Computed values

crystal & symmetry & system & theory & remark & result \\
\hline
zircon-type ScPO4 & I41/amd & electrons & r2SCAN + spin-orbit coupling & - & Seebeck coefficient (1e+18 cm⁻³ doping, 900 K) -883 μV K⁻¹; Seebeck coefficient (1e+19 cm⁻³ doping, 900 K) -685 μV K⁻¹; Seebeck coefficient (1e+20 cm⁻³ doping, 900 K) -486 μV K⁻¹; Seebeck coefficient (1e+21 cm⁻³ doping, 900 K) -286 μV K⁻¹ \\
C2H3CuN4 & P21/c & holes & HSE06 + spin-orbit coupling & - & Seebeck coefficient (1e+18 cm⁻³ doping, 900 K) 781 μV K⁻¹; Seebeck coefficient (1e+19 cm⁻³ doping, 900 K) 582 μV K⁻¹; Seebeck coefficient (1e+20 cm⁻³ doping, 900 K) 384 μV K⁻¹; Seebeck coefficient (1e+21 cm⁻³ doping, 900 K) 182 μV K⁻¹ \\
matlockite-type SrBrF & P4/nmm & holes & HSE06 + spin-orbit coupling & - & Seebeck coefficient (1e+18 cm⁻³ doping, 900 K) 813 μV K⁻¹; Seebeck coefficient (1e+19 cm⁻³ doping, 900 K) 615 μV K⁻¹; Seebeck coefficient (1e+20 cm⁻³ doping, 900 K) 418 μV K⁻¹; Seebeck coefficient (1e+21 cm⁻³ doping, 900 K) 232 μV K⁻¹ \\
Ag$_5$(PO$_4$)F$_2$ & No. 38 & electron carriers & HSE06 + spin-orbit coupling & - & Seebeck coefficient (1e+18 cm⁻³ doping, 900 K) -536 μV K⁻¹; Seebeck coefficient (1e+19 cm⁻³ doping, 900 K) -339 μV K⁻¹; Seebeck coefficient (1e+20 cm⁻³ doping, 900 K) -157 μV K⁻¹ \\
Ba(BF$_4$)F & No. 31 & p-type conduction & HSE06 + spin-orbit coupling & The holes are so heavy that they may hop rather than move in bands, which the calculation assumes & Seebeck coefficient (1e+18 cm⁻³ doping, 900 K) 884 μV K⁻¹; Seebeck coefficient (1e+19 cm⁻³ doping, 900 K) 686 μV K⁻¹; Seebeck coefficient (1e+20 cm⁻³ doping, 900 K) 488 μV K⁻¹; Seebeck coefficient (1e+21 cm⁻³ doping, 900 K) 288 μV K⁻¹ \\
SrCuSF & No. 129 & electron carriers & HSE06 + spin-orbit coupling & - & Seebeck coefficient (1e+18 cm⁻³ doping, 900 K) -505 μV K⁻¹; Seebeck coefficient (1e+19 cm⁻³ doping, 900 K) -309 μV K⁻¹; Seebeck coefficient (1e+20 cm⁻³ doping, 900 K) -134 μV K⁻¹ \\
Ba$_2$YO$_3$F & No. 129 & electron carriers & r2SCAN + spin-orbit coupling & - & Seebeck coefficient (1e+18 cm⁻³ doping, 900 K) -588 μV K⁻¹; Seebeck coefficient (1e+19 cm⁻³ doping, 900 K) -390 μV K⁻¹; Seebeck coefficient (1e+20 cm⁻³ doping, 900 K) -195 μV K⁻¹ \\
AuInSnS$_3$ & No. 63 & p-type conduction & HSE06 + spin-orbit coupling & - & Seebeck coefficient (1e+18 cm⁻³ doping, 900 K) 604 μV K⁻¹; Seebeck coefficient (1e+19 cm⁻³ doping, 900 K) 410 μV K⁻¹; Seebeck coefficient (1e+20 cm⁻³ doping, 900 K) 219 μV K⁻¹; Seebeck coefficient (1e+21 cm⁻³ doping, 900 K) 85 μV K⁻¹ \\
ZnGeAsP & R3m & electrons & r2SCAN + spin-orbit coupling & The undoped crystal's own electrons and holes change the coefficient by 10 μV/K or more up to 10¹⁹ per cm³ at 300 K, up to 10²⁰ at 600 K and up to 10²⁰ at 900 K, and the second set's often at heavier doping and lower temperature too. Those values hang on the overlap, and on giving electrons and holes the same relaxation time. r2SCAN can close a real gap. HSE06 gives these bands a gap of 0.04 eV & Seebeck coefficient (1e+18 cm⁻³ doping, 900 K) -73 μV K⁻¹; Seebeck coefficient (1e+19 cm⁻³ doping, 900 K) -78 μV K⁻¹; Seebeck coefficient (1e+20 cm⁻³ doping, 900 K) -114 μV K⁻¹; Seebeck coefficient (1e+21 cm⁻³ doping, 900 K) -75 μV K⁻¹ \\
diarsenic trisulfide & No. 12 & p-type conduction & r2SCAN + spin-orbit coupling & The undoped crystal's own electrons and holes change the coefficient by 10 μV/K or more up to 10¹⁹ per cm³ at 900 K, and the second set's often at heavier doping and lower temperature too. Those values hang on the gap, and on giving electrons and holes the same relaxation time. r2SCAN usually makes a gap too narrow & Seebeck coefficient (1e+18 cm⁻³ doping, 900 K) 96 μV K⁻¹; Seebeck coefficient (1e+19 cm⁻³ doping, 900 K) 525 μV K⁻¹; Seebeck coefficient (1e+20 cm⁻³ doping, 900 K) 348 μV K⁻¹; Seebeck coefficient (1e+21 cm⁻³ doping, 900 K) 160 μV K⁻¹ \\
In$_2$(C$_2$O$_4$)(SeO$_3$)$_2$·4H$_2$O & No. 2 & p-type conduction & r2SCAN + spin-orbit coupling & - & Seebeck coefficient (1e+18 cm⁻³ doping, 900 K) 743 μV K⁻¹; Seebeck coefficient (1e+19 cm⁻³ doping, 900 K) 545 μV K⁻¹; Seebeck coefficient (1e+20 cm⁻³ doping, 900 K) 346 μV K⁻¹; Seebeck coefficient (1e+21 cm⁻³ doping, 900 K) 145 μV K⁻¹ \\
Sb16Se21S3 & P-1 & holes & r2SCAN + spin-orbit coupling & The undoped crystal's own electrons and holes change the coefficient by 10 μV/K or more up to 10¹⁸ per cm³ at 900 K, and the second set's often at heavier doping and lower temperature too. Those values hang on the gap, and on giving electrons and holes the same relaxation time. r2SCAN usually makes a gap too narrow & Seebeck coefficient (1e+18 cm⁻³ doping, 900 K) 400 μV K⁻¹; Seebeck coefficient (1e+19 cm⁻³ doping, 900 K) 486 μV K⁻¹; Seebeck coefficient (1e+20 cm⁻³ doping, 900 K) 292 μV K⁻¹; Seebeck coefficient (1e+21 cm⁻³ doping, 900 K) 107 μV K⁻¹ \\
lanthanum fluorocarbonate & No. 189 & p-type conduction & r2SCAN + spin-orbit coupling & - & Seebeck coefficient (1e+18 cm⁻³ doping, 900 K) 850 μV K⁻¹; Seebeck coefficient (1e+19 cm⁻³ doping, 900 K) 652 μV K⁻¹; Seebeck coefficient (1e+20 cm⁻³ doping, 900 K) 453 μV K⁻¹; Seebeck coefficient (1e+21 cm⁻³ doping, 900 K) 252 μV K⁻¹ \\
hilgardite-1A (Ca$_2$B$_5$O$_9$Cl·H$_2$O) & - & electron carriers & r2SCAN + spin-orbit coupling & - & Seebeck coefficient (1e+18 cm⁻³ doping, 900 K) -571 μV K⁻¹; Seebeck coefficient (1e+19 cm⁻³ doping, 900 K) -374 μV K⁻¹; Seebeck coefficient (1e+20 cm⁻³ doping, 900 K) -187 μV K⁻¹; Seebeck coefficient (1e+21 cm⁻³ doping, 900 K) -56 μV K⁻¹ \\
SnTa$_2$O$_6$ & No. 12 & electron carriers & HSE06 + spin-orbit coupling & - & Seebeck coefficient (1e+18 cm⁻³ doping, 900 K) -747 μV K⁻¹; Seebeck coefficient (1e+19 cm⁻³ doping, 900 K) -549 μV K⁻¹; Seebeck coefficient (1e+20 cm⁻³ doping, 900 K) -352 μV K⁻¹; Seebeck coefficient (1e+21 cm⁻³ doping, 900 K) -169 μV K⁻¹ \\
Ag$_2$HgSiS$_4$ & No. 31 & electron carriers & r2SCAN + spin-orbit coupling & - & Seebeck coefficient (1e+18 cm⁻³ doping, 900 K) -441 μV K⁻¹; Seebeck coefficient (1e+19 cm⁻³ doping, 900 K) -256 μV K⁻¹; Seebeck coefficient (1e+20 cm⁻³ doping, 900 K) -105 μV K⁻¹ \\
AgMgInF$_6$ & No. 102 & electron carriers & r2SCAN + spin-orbit coupling & - & Seebeck coefficient (1e+18 cm⁻³ doping, 900 K) -554 μV K⁻¹; Seebeck coefficient (1e+19 cm⁻³ doping, 900 K) -357 μV K⁻¹; Seebeck coefficient (1e+20 cm⁻³ doping, 900 K) -173 μV K⁻¹ \\
tellurium trioxide & No. 62 & electron carriers & r2SCAN + spin-orbit coupling & - & Seebeck coefficient (1e+18 cm⁻³ doping, 900 K) -586 μV K⁻¹; Seebeck coefficient (1e+19 cm⁻³ doping, 900 K) -389 μV K⁻¹; Seebeck coefficient (1e+20 cm⁻³ doping, 900 K) -202 μV K⁻¹; Seebeck coefficient (1e+21 cm⁻³ doping, 900 K) -72 μV K⁻¹ \\
Sr$_3$Si$_2$As$_4$ & No. 15 & electron carriers & HSE06 + spin-orbit coupling & - & Seebeck coefficient (1e+18 cm⁻³ doping, 900 K) -624 μV K⁻¹; Seebeck coefficient (1e+19 cm⁻³ doping, 900 K) -427 μV K⁻¹; Seebeck coefficient (1e+20 cm⁻³ doping, 900 K) -241 μV K⁻¹; Seebeck coefficient (1e+21 cm⁻³ doping, 900 K) -84 μV K⁻¹ \\
Nd$_2$Zn$_6$Ge$_3$ & No. 189 & electron carriers & r2SCAN + spin-orbit coupling & The undoped crystal's own electrons and holes change the coefficient by 10 μV/K or more up to 10²¹ per cm³ at 300 K, up to 10²¹ at 600 K and up to 10²¹ at 900 K, and the second set's often at heavier doping and lower temperature too. Those values hang on the overlap, and on giving electrons and holes the same relaxation time. r2SCAN can close a real gap & Seebeck coefficient (1e+18 cm⁻³ doping, 900 K) -9 μV K⁻¹; Seebeck coefficient (1e+19 cm⁻³ doping, 900 K) -9 μV K⁻¹; Seebeck coefficient (1e+20 cm⁻³ doping, 900 K) -12 μV K⁻¹; Seebeck coefficient (1e+21 cm⁻³ doping, 900 K) -28 μV K⁻¹ \\
BeSiP2 & I-42d & holes & HSE06 + spin-orbit coupling & - & Seebeck coefficient (1e+18 cm⁻³ doping, 900 K) 692 μV K⁻¹; Seebeck coefficient (1e+19 cm⁻³ doping, 900 K) 494 μV K⁻¹; Seebeck coefficient (1e+20 cm⁻³ doping, 900 K) 298 μV K⁻¹; Seebeck coefficient (1e+21 cm⁻³ doping, 900 K) 123 μV K⁻¹ \\
Li$_2$La$_2$Si$_3$ & No. 63 & electron carriers & HSE06 + spin-orbit coupling & - & Seebeck coefficient (1e+18 cm⁻³ doping, 900 K) -12 μV K⁻¹; Seebeck coefficient (1e+19 cm⁻³ doping, 900 K) -13 μV K⁻¹; Seebeck coefficient (1e+20 cm⁻³ doping, 900 K) -19 μV K⁻¹; Seebeck coefficient (1e+21 cm⁻³ doping, 900 K) -42 μV K⁻¹ \\
ZnAlSbTe & No. 160 & electron carriers & r2SCAN + spin-orbit coupling & - & Seebeck coefficient (1e+18 cm⁻³ doping, 900 K) -623 μV K⁻¹; Seebeck coefficient (1e+19 cm⁻³ doping, 900 K) -434 μV K⁻¹; Seebeck coefficient (1e+20 cm⁻³ doping, 900 K) -281 μV K⁻¹; Seebeck coefficient (1e+21 cm⁻³ doping, 900 K) -147 μV K⁻¹ \\
Hg$_2$BeTe$_3$ & No. 36 & p-type conduction & r2SCAN + spin-orbit coupling & The undoped crystal's own electrons and holes change the coefficient by 10 μV/K or more up to 10¹⁸ per cm³ at 900 K, and the second set's often at heavier doping and lower temperature too. Those values hang on the gap, and on giving electrons and holes the same relaxation time. r2SCAN usually makes a gap too narrow. HSE06 gives these bands a gap of 0.93 eV & Seebeck coefficient (1e+18 cm⁻³ doping, 900 K) 237 μV K⁻¹; Seebeck coefficient (1e+19 cm⁻³ doping, 900 K) 372 μV K⁻¹; Seebeck coefficient (1e+20 cm⁻³ doping, 900 K) 201 μV K⁻¹; Seebeck coefficient (1e+21 cm⁻³ doping, 900 K) 68 μV K⁻¹ \\